Calculated properties

At the r²SCAN+U level, Ni2MnPtO8 (No. 10) (calculated at 600 K) (remark: metallic, and in good metals electrons carry most of the heat; the lattice part leaves out scattering by electrons, so may be too high) shows a lattice contribution to the thermal conductivity parallel to a of 6.2 W/(m·K), a phonon thermal conductivity along b of 9.9 W/(m·K) and a c-axis lattice thermal conductivity of 7.2 W/(m·K). According to r²SCAN+rVV10, Sr2GeSe4 (No. 11) has an electron effective mass in a direction tilted 3 degrees from the c axis of 0.46 mₑ, an effective mass of electrons along the crystallographic b axis of 0.57 mₑ and an electron eff. mass (3° off the (100) normal) of 3.0 mₑ. At the DFT-r2SCAN level, CaMnNiGe2 (No. 119) shows an electronic DOS at the Fermi energy of 0.39 per eV per atom. According to DFT-r2SCAN, CsK2TlCl4 (No. 10) ((010) in-plane biaxial strain of +1%) has a V/N of 35 Å3/atom. According to HSE12s, SmPtSi (No. 109) has a magnetic moment of 1.8 μB/atom. According to DFT-r2SCAN, the (101) surface of Na6LaSb3 (Immm) has an E_surf of 0.3 J m-2. According to r²SCAN+rVV10, a film of In(101) on BN(110) (zinc blende type) (remark: this method failed its lab check) has a W_sep of 0.49 J m-2, a work of adhesion (capped at twice the metal surface energy) of 0.49 J m-2 and a θc of 93 deg. Experimentally, In on BN (cubic) has a work of adhesion of 0.3 J/m² (1273 K, liquid metal, wetting angle). According to PET-OMat-S+D3(BJ) (machine-learned potential), TeSe3O8 (No. 40) (-3% [010] uniaxial strain) (remark: without LO-TO splitting) has a highest optical phonon frequency at Γ of 861 cm⁻¹. According to r²SCAN+U+rVV10, NiFe2Cl6 (Pnnm) has a formation enthalpy of -1.1 eV atom⁻¹. At the DFT-r2SCAN level, MnNi3Al2 (P-3m1) shows a Vzz at the Mn nucleus of -0.62 ×10²¹ V/m², a ηQ(Mn) of 0.00, an unsigned quadrupole coupling constant (QCC) of Mn of 4.93 MHz, a highest NQR transition frequency for Mn of 1.48 MHz, a Vzz at the Al nucleus of 0.40 ×10²¹ V/m² and a ηQ(Al) of 0.00. At the r²SCAN + SOC level, TaFeGa (P-62m) shows a Ta orbital moment for magnetization along the c axis of -0.015 Bohr magnetons and an orbital magnetic moment of tantalum with spins along [1 −1 0] of -0.007 Bohr magnetons. At the DFT-HSE06 level, MgZrF6 (Fm-3m) shows a calculated smallest direct band-gap energy Eg,dir of 9.15 eV and a bandgap calculated with spin–orbit coupling (SOC) of 9.11 eV. At the DFT-PBEsol level, thortveitite-type magnesium pyroarsenate shows a harmonic average of the effective mass of holes over crystal directions of 1.325 mₑ and a median optical excitation energy of 9.761 eV. At the r²SCAN+rVV10 level, CaPt2Bi2 (No. 11) shows a volume-normalised absorption cross-section of a small spherical particle in water over 400–700 nm of 17 μm²/μm³ and a volume-normalised absorption cross-section of a small spherical particle in water over 700–1350 nm of 6.1 μm²/μm³. At the DFT-r2SCAN level, Hf4C2AsP (No. 187) shows a PDOS(EF) of hafnium 5d orbitals per eV per atom of Hf of 0.64, a PDOS(EF) of carbon 2p orbitals per eV per atom of C of 0.10, a PDOS(EF) of arsenic 4s orbitals per eV per atom of As of 0.011, a PDOS(EF) of arsenic 4p orbitals per eV per atom of As of 0.26 and a PDOS(EF) of phosphorus 3p orbitals per eV per atom of P of 0.16. At the DFT-r2SCAN level, TlPaCl6 (No. 148) shows a bandgap (r2SCAN, SOC not included) of 2.48 eV. According to DFT-r2SCAN, MnS2 (manganese disulfide) (No. 205) (remark: doubtful: the gap is so narrow that the bands may be crossed or inverted) has a calculated band gap of 0.0 eV. At the DFT-r2SCAN level, ZrCo4Pd (F-43m) shows a reflectance at 450 nm of 54 %, a reflectance at 550 nm of 55 %, a reflectance at 633 nm of 60 % and a reflectance at 650 nm of 61 %. According to DFT-HSE06, IrS4 (No. 12) has a calculated smallest direct band-gap energy Eg,dir of 2.12 eV. According to SevenNet-0 (machine-learned potential), HHgOF (No. 31) has a formation enthalpy of -1.0 eV atom⁻¹. At the DFT-r2SCAN level, Ba4Bi2ScTaO12 (No. 10) shows a formation enthalpy of -2.7 eV atom⁻¹. According to DFT-PBEsol, Ca3Cd2Cu2As4 (No. 164) ((11-20) in-plane biaxial strain of -0.75%) has a lowest ω_opt(Γ) (< 0 if imaginary) of 49.49 cm⁻¹. According to DFT-PBEsol, GaAl4As2Sb3 (No. 160) has a bulk modulus K of 59 GPa. At the r²SCAN+rVV10 level, half-Heusler LiMgBi (F-43m) shows a vibrational contribution to the free energy at 50 K of 32 meV atom⁻¹, a vibrational contribution to the free energy at 100 K of 28 meV atom⁻¹, a vibrational contribution to the free energy at 200 K of 8 meV atom⁻¹, a vibrational contribution to the free energy at 298 K of -23 meV atom⁻¹, a vibrational contribution to the free energy at 600 K of -159 meV atom⁻¹ and a vibrational contribution to the free energy at 1000 K of -399 meV atom⁻¹.